When Ba2InSn6 [P-3m1] is calculated with r2SCAN meta-GGA, the Sn 5s PDOS per atom integrated over occupied states is 1.6, the occupied Sn 5s band center relative to the Fermi level is -7.17 eV, the Sn 5p PDOS per atom integrated over occupied states is 2.8 and the occupied Sn 5p band center relative to the Fermi level is -2.85 eV. When BaMgHgSb2 [Pnma] is calculated with Boltzmann equation in r²SCAN+rVV10, the mean relative spectral width of the phonon modes at 300 K from Boltzmann transport theory at the r²SCAN level is 9.39 %. We ran r2SCAN meta-GGA on Ga5InZn [P4/mmm] and found that its width of the photon-energy range with hyperbolic dispersion is 0.00 eV and its average imaginary part of the interband relative permittivity (800–2500 nm) is 93. When Ag2FeGeS4 [I-4] is calculated with r2SCAN meta-GGA, the hydrostatic pressure coefficient of the energy gap is 4.5 meV/GPa, the calculated band gap volume deformation potential is -0.29 eV, the calculated slope of the minimum direct gap vs. ln(V/V0) is -0.33 eV, the volume dependence of the magnetic moment, ∂ln m/∂ln V is 0.13 and the bulk modulus B is 65.1 GPa. When AlFePt2 [Pmmm] is calculated with r2SCAN meta-GGA, the EFG tensor eigenvalue Vzz for Fe is -4.69 ×10²¹ V/m², the η of the EFG at Fe is 0.26, the EFG tensor eigenvalue Vzz for Al is 0.66 ×10²¹ V/m², the η of the EFG at Al is 0.06, the Al NQCC (absolute value) is 2.33 MHz and the highest zero-field quadrupole resonance frequency of the Al nuclei is 0.699 MHz. When Rb2NaInH6 [Fm-3m] is calculated with r2SCAN meta-GGA, the CBM effective mass is 0.36 m0. When CCrGaNb [P-3m1] is calculated with r2SCAN meta-GGA, the nearest-neighbour Cr–C distance is 2.03 Å, the nearest-neighbour Nb–C distance is 2.17 Å and the nearest-neighbour Cr–Ga distance is 2.74 Å. We ran r2SCAN meta-GGA on ordered Mg0.7Zn0.3 [C2/m] and found that its formation energy from the elements is -0.04 eV per atom. We ran r2SCAN meta-GGA on the V3Si/Si(100) interface, with segregated In and found that its interfacial energy γ is 1.21 J/m². We ran DD-RSH-CAM on the point defect V_Se in AgAsGa2Se2 [I-4m2] and found that its transition level (0/2+) above Ev is 0.19 eV, its transition level (0/2+) below Ec is 1.00 eV, its acceptor level (1-/0) above Ev is 0.96 eV and its acceptor level (1-/0) below Ec is 0.22 eV. When AlTi5Zn2 [I4/mmm] is calculated with r2SCAN meta-GGA, the elastic shear modulus is 66.2 GPa, the Young's modulus is 166 GPa, the Poisson ratio is 0.26, the D_calc is 5.13 g/cm3, the bulk modulus B is 114 GPa and the universal elastic anisotropy index is 1.3. When Ba3NiSr [Pm-3m] is calculated with r2SCAN meta-GGA, the EFG tensor eigenvalue Vzz for Ba is -5.37 ×10²¹ V/m², the η of the EFG at Ba is 0.00, the Ba NQCC (absolute value) is 30.7 MHz, the highest zero-field quadrupole resonance frequency of the Ba nuclei is 15.3 MHz, the EFG tensor eigenvalue Vzz for Sr is 0.00 ×10²¹ V/m² and the EFG tensor eigenvalue Vzz for Ni is 0.00 ×10²¹ V/m². We ran r2SCAN meta-GGA on MgNiPt2 [Cmmm] (applied [010]–[100] shear of +2.25%) and found that its electronic DOS in a window of about ±0.2 eV centered on the Fermi energy is 0.618 states/eV per atom, its average Fermi velocity is 4.665 10⁵ m/s, its spin polarisation near the Fermi level is -46.18 %, its maximum atom-resolved spin moment is 0.878 μ_B, its energy relative to the unstrained structure is 2.441 meV per atom and its shear stress component is 2.436 GPa. We ran r2SCAN meta-GGA on NbRh5Ga4 [P4/mmm] and found that its calculated band-gap energy is 0.00 eV. We ran rev-vdW-DF2 on Ga2S2Te [R-3m] and found that its bulk modulus K is 41 GPa. When CdCu2S4Si [I-42m] (temperature: 600, doping: 21) is calculated with r²SCAN with spin-orbit coupling, the (S²σ)_max for electron doping (CRTA, τ = 10 fs, T = 600 K) is 5.1 μW/(cm K²), the maximum n-type power factor along the best axis at 600 K (τ = 10 fs) is 5.6 μW/(cm K²), the conductivity mass for p-type doping of 10²¹ cm⁻³ at 600 K is 1.93 m0, the peak thermoelectric power factor (PF) for holes at 600 K with a constant relaxation time of 10 fs is 59.4 μW/(cm K²) and the p-type PF_max (best axis, 600 K, τ = 10 fs) is 71.3 μW/(cm K²).